Calculated properties

formula; symmetry; functional; remark; highest Γ-point phonon frequency [1/cm]
KMg2Cd2As3; No. 115; r²SCAN; without LO-TO splitting; 269